Computed values

| crystal | symmetry | theory | result |
|---|---|---|---|
| RbLuHgS3 | Cmcm | HSE06 | calculated minimum direct energy gap 2.95 eV; calculated electronic band gap Eg with SOC included 2.93 eV; calculated minimum direct band gap with spin-orbit coupling 2.93 eV |
| Li4Fe(As3O9)2·4H2O | P-1, triclinic | r2SCAN+U | calculated minimum direct energy gap 1.70 eV |
| gold(III) phosphate | C2/c, monoclinic | HSE06 | calculated minimum direct energy gap 3.56 eV |
| Cs4AgAuSb2 | C2/m, monoclinic | HSE06 | calculated minimum direct energy gap 1.76 eV; calculated electronic band gap Eg with SOC included 1.63 eV; calculated minimum direct band gap with spin-orbit coupling 1.72 eV |
| AgCuHgSiTe4 | I-4, tetragonal | HSE06 | calculated minimum direct energy gap 1.09 eV |
| Ag2PdF7 | C2/c, monoclinic | HSE06 | calculated minimum direct energy gap 1.24 eV |
| CuF3 | P6322 | HSE06 | calculated minimum direct energy gap 3.69 eV |
| KV(CO3)2 | P-1, triclinic | HSE06 | calculated minimum direct energy gap 3.26 eV |